Computed values

At the r2SCAN+rVV10 level, Ag3NpI8 (R-3m) shows a unit-cell volume (hexagonal axes) of 1276 Å³ and a number of atoms in the cell of 36.
According to r2SCAN, NiB (I41/amd) has a volume of the conventional unit cell (Z = 8) of 126.6 Å³.